Simulation summary

Q: What does r2SCAN+rVV10 give for C16H10I2O2 [C2/c]?
A: The magnitude of the I quadrupole coupling constant is 1934 MHz and the highest NQR transition frequency for I is 579 MHz.